DFT results

r²SCAN+rVV10+SOC gives WPd₂ in Immm, #71 a unit cell volume of 88.10 Å³ and a number of formula units Z of 2.
LDA predicts that Sn₃S₂Se₄ in C2/m, #12 has a unit cell volume of 427.0 Å³ and a number of formula units Z of 2.